Compound; Symmetry; Method; Result
FeSb2O6; P42/mnm, no. 136; r²SCAN; "unit cell volume 206.6 Å³; number of formula units Z 2"
Hf2ZrO6; Immm, no. 71; MACE-MPA-0 (machine-learned potential); unit cell volume (Z = 2) 199.2 Å³
lanthanum hexaboride (LaB6); Pm-3m, no. 221; HSE; unit cell volume (Z = 1) 70.98 Å³
AgPt2Se3; P-3m1; r2SCAN+rVV10; "unit cell volume (12 atoms) 244.1 Å³; volume per atom 20.34 Å³"
CsGaS2; I4/mcm; GGA-PBEsol; "unit cell volume (Z = 4) 431.5 Å³; volume per atom 26.97 Å³"
BaCaTi2O6; P4mm; GGA-PBE; "unit cell volume 130.2 Å³; number of atoms in the cell 10"
β-cobalt; -; DFT-LDA; "unit cell volume 40.12 Å³; number of atoms in the cell 4"
RaO2; I4/mmm; r²SCAN; unit cell volume (6 atoms) 108.5 Å³
MgV2O2(PO4)2; P1, no. 1; r2SCAN+U; unit cell volume (Z = 1) 169.9 Å³
copper(II) dichromate (CuCr2O7); C2/c, no. 15; r²SCAN; unit cell volume (40 atoms) 617.2 Å³
Bi2Sb4Se6Te3; C2/m, no. 12; r2SCAN+D3(BJ); "unit cell volume 884.6 Å³; number of formula units Z 2; volume per atom 29.49 Å³"
Nb2V4Zn3N3; C2/c, no. 15; r²SCAN; "unit cell volume 570.2 Å³; number of formula units Z 4"